First-principles data

Compound & Symmetry & Functional & Result \\
\hline
monoclinic Pd$_2$Au$_5$AgHg & Cm & SOGGA & cell volume (Z = 2) 295.8 Å³; volume per atom 16.43 Å³ \\
cubic Ag$_3$Ge$_5$As$_6$ & I$\bar{4}$3m & DFT-r2SCAN & cell volume 1234 Å³; number of formula units Z 4 \\
NiAs-type scandium monotelluride & - & DFT-PBE & cell volume (Z = 2) 103.0 Å³ \\
Ag2HfGeO5 & P-1 & DFT-r2SCAN & cell volume (18 atoms) 291.6 Å³; volume per atom 16.20 Å³ \\
MgGeP2 & I-42d & r2SCAN+rVV10 & cell volume 350.1 Å³; number of atoms in the cell 16 \\
hexagonal BAs (boron arsenide) & P$\bar{6}$m2 & GFN1-xTB (tight binding) & cell volume 69.37 Å³; number of atoms in the cell 4 \\
monoclinic Zr$_2$Sn$_3$Se$_{10}$ & C2/m & PBE+D3(BJ) & cell volume 757.1 Å³; number of atoms in the cell 30 \\
tetragonal Zn$_3$Te$_2$Br$_2$ & P$\bar{4}$m2 & r2SCAN+rVV10 & cell volume 198.6 Å³; number of atoms in the cell 7; volume per atom 28.37 Å³ \\
monoclinic BaB$_4$O$_7$ (barium tetraborate) & P2/c & DFT-r2SCAN & cell volume (24 atoms) 301.4 Å³ \\
orthorhombic Ti$_2$ZnGa$_3$ & Cmmm & DFT-HSE06 & cell volume 183.4 Å³; number of atoms in the cell 12 \\
Ti$_3$C$_2$Si MAX phase & - & DFT-PBE & cell volume 145.2 Å³; number of atoms in the cell 12; volume per atom 12.10 Å³ \\
Ti3Zn3N & Fd-3m & DFT-r2SCAN & cell volume 1483 Å³; number of atoms in the cell 112 \\
Zn2SiO4 & R-3 & DFT-r2SCAN & cell volume (hexagonal axes) 1564 Å³; number of formula units Z 18 \\
CuNb2Sb3 & P-4m2 & rev-vdW-DF2 & cell volume 119.4 Å³; number of atoms in the cell 6 \\
hexagonal Ti$_3$AlC$_2$ (titanium aluminum carbide 312) & P6$_3$/mmc & r2SCAN+D3(BJ) & cell volume 149.6 Å³; number of formula units Z 2 \\
MgScZnNi & F-43m & SOGGA & cell volume 250.8 Å³; number of atoms in the cell 16 \\
trigonal Ge$_2$Al$_2$S$_5$ & P$\bar{3}$m1 & DFT (LDA) & cell volume 164.5 Å³; number of atoms in the cell 9 \\
pyrochlore Lu2V2O7 & Fd-3m & DFT-r2SCAN & cell volume 975.9 Å³; number of atoms in the cell 88 \\
orthorhombic Al$_2$ZrO$_5$ & Cmcm & r2SCAN+D3(BJ) & cell volume (32 atoms) 353.7 Å³ \\
orthorhombic TiV$_5$CrMo & Immm & DFT-HSE06 & cell volume 215.5 Å³; number of formula units Z 2 \\
cubic Cs$_2$PoI$_6$ & Fm$\bar{3}$m & N12 & cell volume 1752 Å³; number of atoms in the cell 36 \\
monoclinic Ca$_3$Cu$_2$Al$_7$ & C2/m & DFT-r2SCAN & cell volume 457.1 Å³; number of atoms in the cell 24 \\
orthorhombic ZnNi$_2$O$_4$ & Imma & DFT-PBEsol & cell volume 272.0 Å³; number of atoms in the cell 28 \\
tetragonal HfCo$_6$Sn & P4/mmm & PET-OMat-S (machine-learned potential) & cell volume (8 atoms) 103.4 Å³ \\
Cd2SSe & P-4m2 & vdW-DF-cx & cell volume 108.9 Å³; number of formula units Z 1; volume per atom 27.21 Å³ \\
orthorhombic LaY$_2$O$_4$ & Cmcm & DFT-r2SCAN & cell volume 414.7 Å³; number of atoms in the cell 28 \\
trigonal LaGaGeH & P3m1 & r2SCAN+rVV10 & cell volume (Z = 1) 71.48 Å³ \\
Zn4SSe2Te & Pmm2 & Stillinger-Weber (force field) & cell volume (8 atoms) 188.4 Å³ \\
orthorhombic Hf$_2$ZrTi$_3$In$_2$ & Fmmm & DFT-r2SCAN & cell volume (32 atoms) 636.3 Å³; volume per atom 19.89 Å³ \\
BaPtIrGe2 & I-4m2 & MACE-MPA-0 (machine-learned potential) & cell volume (10 atoms) 224.8 Å³; volume per atom 22.48 Å³ \\
SnPb3O8 & Immm & PBE+D3 & cell volume 344.2 Å³; number of atoms in the cell 24 \\
MgInTe2 & R-3m & r2SCAN+rVV10 & cell volume (hexagonal axes, 12 atoms) 336.0 Å³; volume per atom 28.00 Å³ \\